First-principles data

pentanickel tetraphosphide (space group P3m1) / DFT (r2SCAN) / total spin moment: 0.00 μB per formula unit
MnCoSe2 (space group P-4m2) / hybrid DFT (HSE06) (remark: doubtful; other calculations of this phase find no net moment) / total spin moment: 2.0 μB per formula unit
KLi2Be3P3 (space group P-31m) / r2SCAN+rVV10 / total spin moment: 0.00 μB per formula unit
Mn3Co3AsP2 (space group P-62m) / DFT (r2SCAN) (remark: another spin order may be lower) / total spin moment: 9.59 μB per formula unit
CaGeTe2 (space group R-3m) / r2SCAN+rVV10 / total spin moment: 0.00 μB per formula unit
TiRhGe (space group Pnma) / DFT (r2SCAN) / total spin moment: 0.00 μB per formula unit
α-gallium sesquioxide / r2SCAN+U / total spin moment: 0.00 μB per formula unit
potassium auride (space group P63/mmc) / BEEF-vdW / total spin moment: 0.00 μB per formula unit
Ti2CuSn (space group I4/mmm) / DFT (r2SCAN) / total spin moment: 0.00 μB per formula unit
AmGe2VO7 (space group C2) / r2SCAN+U / total spin moment: 8.00 μB per formula unit
U8NbSb8Te7 (space group I4mm) / r2SCAN+rVV10 (remark: the magnetic order is undecided) / total spin moment: 20.51 μB per formula unit
AcBiNb2O8 (space group C2) / DFT (r2SCAN) / total spin moment: 0.00 μB per formula unit
Cr2AgTe4 (space group Fd-3m) / SCAN / total spin moment: 5.43 μB per formula unit
RbRh2O4 (space group P2/m) / DFT (r2SCAN) (remark: the magnetic order is undecided) / total spin moment: 0.00 μB per formula unit
TiCoCuZn (space group F-43m) / MS2 (remark: other calculations of this phase find no net moment) / total spin moment: 1.54 μB per formula unit
ScHf36Si17C18 (space group P-6m2) / DFT (r2SCAN) / total spin moment: 0.00 μB per formula unit